## monoclinic AgFeGe₂O₆ in #15, temperature: 300
Boltzmann equation in PET-OMat, on a structure that the potential relaxed and DFT didn't results
wave-like tunneling fraction of κL at 300 K from the Boltzmann transport equation with a machine learning potential: 23.59 %
four-phonon scattering fraction for heat-carrying phonons at 300 K (BTE, MLIP): 12.9 %
Λ at κ_cum/κL = 0.5 (MLP-based phonon BTE, 300 K): 9.6 nm
lattice thermal conductivity along the a axis at 300 K from the Boltzmann transport equation with a machine learning interatomic potential: 1.65 W/m·K
MLIP-based phonon thermal conductivity in the b direction at 300 K from Boltzmann transport theory: 2.02 W/m·K
c-axis lattice thermal conductivity at 300 K from the Boltzmann transport equation with a machine-learned potential: 2.17 W/m·K

## rock-salt MgS, temperature: 300, grain: 20
Boltzmann equation in PET-MAD, on a structure that the potential relaxed and DFT didn't results
wave-like tunneling fraction of κL at 300 K from the Boltzmann transport equation with a machine learning potential: 1.00 %
four-phonon scattering fraction for heat-carrying phonons at 300 K (BTE, MLIP): 20.1 %
Λ at κ_cum/κL = 0.5 (MLP-based phonon BTE, 300 K): 21.0 nm
lattice thermal conductivity along the a axis at 300 K from the Boltzmann transport equation with a machine learning interatomic potential: 18.01 W/m·K
MLIP-based phonon thermal conductivity in the b direction at 300 K from Boltzmann transport theory: 18.01 W/m·K
c-axis lattice thermal conductivity at 300 K from the Boltzmann transport equation with a machine-learned potential: 18.01 W/m·K

## orthorhombic F₂O₂SnZn in #65, temperature: 300, grain: 20
Boltzmann equation in PET-MAD, on a structure that the potential relaxed and DFT didn't results
wave-like tunneling fraction of κL at 300 K from the Boltzmann transport equation with a machine learning potential: 2.36 %
four-phonon scattering fraction for heat-carrying phonons at 300 K (BTE, MLIP): 11.7 %
Λ at κ_cum/κL = 0.5 (MLP-based phonon BTE, 300 K): 27.3 nm
lattice thermal conductivity along the a axis at 300 K from the Boltzmann transport equation with a machine learning interatomic potential: 11.12 W/m·K
MLIP-based phonon thermal conductivity in the b direction at 300 K from Boltzmann transport theory: 6.70 W/m·K
c-axis lattice thermal conductivity at 300 K from the Boltzmann transport equation with a machine-learned potential: 13.79 W/m·K

## rhombohedral barium nickel oxide (Ba₄NiO₆) in #167, temperature: 300
Boltzmann equation in PET-MAD, on a structure that the potential relaxed and DFT didn't results
wave-like tunneling fraction of κL at 300 K from the Boltzmann transport equation with a machine learning potential: 14.40 %
four-phonon scattering fraction for heat-carrying phonons at 300 K (BTE, MLIP): 6.0 %
Λ at κ_cum/κL = 0.5 (MLP-based phonon BTE, 300 K): 15.4 nm
lattice thermal conductivity along the a axis at 300 K from the Boltzmann transport equation with a machine learning interatomic potential: 2.08 W/m·K
MLIP-based phonon thermal conductivity in the b direction at 300 K from Boltzmann transport theory: 2.08 W/m·K
c-axis lattice thermal conductivity at 300 K from the Boltzmann transport equation with a machine-learned potential: 2.26 W/m·K